Calculated properties

At the PBEsol level, trigonal Cs2 Lu1 S4 Sc1 (space group P$\bar{3}$m1, no. 164) shows a unit cell volume of 205.8 Å³ and a number of atoms in the cell of 8.
At the r2SCAN+SOC level, tetragonal Au1 Ti4 Tl3 (space group P4/mmm, no. 123) shows a unit-cell volume of 150.0 Å³ and a number of formula units Z of 1.
According to PBEsol, cubic Mo1 Re2 Si1 (space group Fm$\bar{3}$m, no. 225) has a unit-cell volume of 224.6 Å³, a number of formula units Z of 4 and a volume per atom of 14.04 Å³.
According to LAK, monoclinic caesium carbonate (space group P2$_{1}$/c, no. 14) has a cell volume (Z = 4) of 508.3 Å³.
At the MACE-MPA-0 (machine-learned potential) level, hexagonal Cu6 In1 Sn1 (space group P$\bar{6}$m2, no. 187) shows a cell volume (8 atoms) of 115.4 Å³ and a volume per atom of 14.43 Å³.
According to r²SCAN, monoclinic Au5 Cu3 Pd1 Pt6 Ru6 (space group Cm, no. 8) has a volume of the conventional unit cell (Z = 2) of 622.0 Å³.
At the SevenNet-l3i5 (machine-learned potential) level, hexagonal Cu1 In1 Ti1 (space group P6$_{3}$/mmc, no. 194) shows a volume of the conventional unit cell (6 atoms) of 100.9 Å³ and a volume per atom of 16.82 Å³.
At the PET-MAD-S 1.6 (machine-learned potential) level, rhombohedral Cs1 F2 I1 (space group R$\bar{3}$m, no. 166) shows a unit cell volume (hexagonal axes) of 397.6 Å³, a number of formula units Z of 3 and a volume per atom of 33.13 Å³.
At the TPSS level, B32 lithium aluminide shows a volume of the unit cell (16 atoms) of 251.6 Å³.
At the PBEsol level, orthorhombic Co3 Mo2 Si4 (space group Imm2, no. 44) shows a conventional cell volume (18 atoms) of 241.7 Å³.
According to r2SCAN+U, orthorhombic Ga1 In1 Ni2 O5 (space group Cmcm, no. 63) has a volume of the conventional unit cell (36 atoms) of 361.1 Å³.
According to PBE, hcp yttrium has a cell volume V (2 atoms) of 65.45 Å³.
According to LDA, InAlSb2 (space group R3m) has a conventional cell volume (hexagonal axes, 24 atoms) of 743.7 Å³.
At the PBEsol level, tetragonal Hg1 Na1 P1 S4 (space group I$\bar{4}$, no. 82) shows a volume of the conventional unit cell (Z = 2) of 368.4 Å³.
According to r2SCAN+U, orthorhombic Bi1 Co1 O6 Sb1 Sr1 (space group Ama2, no. 40) has a unit cell volume of 610.0 Å³ and a number of formula units Z of 4.
According to r²SCAN, hexagonal Ge1 In1 N2 Zr4 (space group P$\bar{6}$m2, no. 187) has a cell volume V (8 atoms) of 133.4 Å³.
At the r²SCAN level, trigonal C5 Si3 Ta1 Ti1 (space group P3m1, no. 156) shows a unit-cell volume of 116.9 Å³ and a number of atoms in the cell of 10.
At the PBEsol level, tetragonal Cu1 Pd2 (space group I4/mmm, no. 139) shows a cell volume of 81.17 Å³ and a number of atoms in the cell of 6.
At the PBEsol level, monoclinic In1 La1 O4 Rb1 Tl1 (space group P2/m, no. 10) shows a unit cell volume (8 atoms) of 137.7 Å³.
At the PBE level, rhombohedral Al2 N1 P1 (space group R3m, no. 160) shows a unit-cell volume (hexagonal axes) of 183.4 Å³ and a number of atoms in the cell of 12.
According to PET-OMat-S (machine-learned potential), Sc3RuCu2 (space group P4/mmm) has a unit cell volume of 102.0 Å³, a number of atoms in the cell of 6 and a volume per atom of 17.00 Å³.
At the PBEsol level, orthorhombic CsPbBr3 (space group Pnma) shows a unit cell volume of 734.1 Å³ and a number of formula units Z of 4.
According to r2SCAN+D3(BJ), monoclinic Pt2 S2 Se1 Te1 (space group Pm, no. 6) has a conventional cell volume of 121.6 Å³ and a number of formula units Z of 1.
According to PW91, A15 triniobium aluminide (space group Pm$\bar{3}$n, no. 223) has a unit cell volume of 140.2 Å³ and a number of atoms in the cell of 8.
At the r²SCAN level, tetragonal Sb2 Si1 V4 (space group I4/mcm, no. 140) shows a unit cell volume of 451.3 Å³, a number of atoms in the cell of 28 and a volume per atom of 16.12 Å³.
According to r²SCAN, HgTe (space group F-43m) has a unit cell volume (8 atoms) of 284.4 Å³ and a volume per atom of 35.55 Å³.
According to r²SCAN, monoclinic Se4 Ti2 V1 (space group C2/m, no. 12) has a cell volume V of 279.7 Å³, a number of formula units Z of 2 and a volume per atom of 19.98 Å³.
According to r²SCAN, Hf2Cu (space group I4/mcm) has a conventional cell volume of 220.2 Å³ and a number of atoms in the cell of 12.
According to PET-OMat-S (machine-learned potential), monoclinic Mg1 P2 Zn2 (space group C2/m, no. 12) has a volume of the unit cell of 176.4 Å³ and a number of atoms in the cell of 10.
At the PBEsol level, monoclinic Be3 Hg2 Se3 Te2 (space group Cm, no. 8) shows a unit-cell volume (20 atoms) of 459.5 Å³.
At the r2SCAN+SOC level, Al2B2AsP3 (space group Pm) shows a cell volume V (Z = 1) of 130.8 Å³.
At the BLYP level, HfCo2Ag (space group P4/mmm) shows a conventional cell volume of 60.32 Å³ and a number of atoms in the cell of 4.